Simulation summary

DFT-r2SCAN predicts that triclinic CdZn(SCN)4 (space group P1) has a unit cell volume of 330.5 Å³ and a number of atoms in the cell of 14. DFT-r2SCAN predicts that rock-salt YAs (space group Fm-3m) has a unit cell volume (Z = 4) of 197.6 Å³. r2SCAN+U predicts that tetragonal FeTi2O6 (space group P42/mnm) has a unit cell volume of 186.7 Å³ and a number of atoms in the cell of 18. rMS-RPBEl gives tetragonal Mo2PtNi (space group P4/mmm) a unit cell volume of 56.06 Å³ and a number of formula units Z of 1. DFT-PBEsol gives vacancy-ordered double perovskite Rb2TeBr6 (space group Fm-3m) a unit cell volume (36 atoms) of 1230 Å³ and a volume per atom of 34.16 Å³. mBEEF predicts that orthorhombic MgRhCuIn (space group Pmmm) has a unit cell volume of 61.86 Å³ and a number of formula units Z of 1. DFT (LDA) gives monoclinic InB4Sb5 (space group Cm) a unit cell volume (20 atoms) of 405.7 Å³. DFT-HSE06 predicts that monoclinic SrCaS4 (space group P2/c) has a unit cell volume (12 atoms) of 298.5 Å³.